CrF2 in P42/mnm, no. 136
functional: r2SCAN+U
total magnetic moment per atom: 1.33 μB per atom

TiAu2 in I4/mmm, no. 139
functional: HSE06
remark: in its own antiferromagnetic order
total magnetic moment per atom: 0.00 μB per atom

Fe2Al5Ge3 in R-3m, no. 166
functional: r2SCAN
total magnetic moment per atom: 0.46 μB per atom

CuCoInO4 in P-1, no. 2
functional: r2SCAN+U
total magnetic moment per atom: 0.00 μB per atom

Au4MnSe4 in I-42m, no. 121
functional: AM05
total magnetic moment per atom: 0.41 μB per atom

Fe3O2F4 in Pm, no. 6
functional: r2SCAN+U
total magnetic moment per atom: 0.11 μB per atom

FeCo2Rh2 in P4/m, no. 83
functional: r2SCAN
total magnetic moment per atom: 1.77 μB per atom

HfNbC in P3m1, no. 156
functional: r2SCAN
remark: the magnetic order is undecided
total magnetic moment per atom: 0.19 μB per atom

Ti2GaZn3 in R-3m
functional: PBEsol+SOC
total magnetic moment per atom: 0.23 μB per atom

Ti4Nb4W4CoCu3 in P-43m
functional: HSE06
total magnetic moment per atom: 0.11 μB per atom

Pt7Ni2 in P-31m, no. 162, under biaxial strain of +0.8% in the (11-20) plane
functional: HSE06
total magnetic moment per atom: 0.55 μB per atom

FeCo2Ga3 in P4/mmm, no. 123
functional: r2SCAN
total magnetic moment per atom: 0.00 μB per atom

gamma′-TiCo3
functional: r2SCAN
total magnetic moment per atom: 0.71 μB per atom

Zr2W3Si in P63/mmc, no. 194
functional: r2SCAN
total magnetic moment per atom: 0.00 μB per atom

Ti2Mn4Zn3C3 in C2/c
functional: r2SCAN
total magnetic moment per atom: 0.00 μB per atom

NaTl2Cu2F7 in I4/mmm, no. 139
functional: r2SCAN
total magnetic moment per atom: 0.00 μB per atom

Mo7Tc in Im-3m, no. 229
functional: r2SCAN
total magnetic moment per atom: 0.00 μB per atom

Cs3FeI5 in Cmmm, no. 65
functional: r2SCAN+U+rVV10
total magnetic moment per atom: 0.00 μB per atom

Cs3Ce3SnS8 in R-3m, no. 166
functional: r2SCAN+rVV10
total magnetic moment per atom: 0.16 μB per atom

t-Fe3B in I-4, no. 82
functional: r2SCAN
total magnetic moment per atom: 1.82 μB per atom

Ga5As3Te3 in Pmm2, no. 25
functional: r2SCAN+rVV10
total magnetic moment per atom: 0.00 μB per atom

SrFe2As2 in I4/mmm, no. 139
functional: rVV10
remark: in its own antiferromagnetic order
total magnetic moment per atom: 0.00 μB per atom

CaVSiO5 in C2/c, no. 15
functional: r2SCAN+U
total magnetic moment per atom: 0.00 μB per atom

V2SiO4 in Fd-3m, no. 227
functional: r2SCAN+U
total magnetic moment per atom: 0.00 μB per atom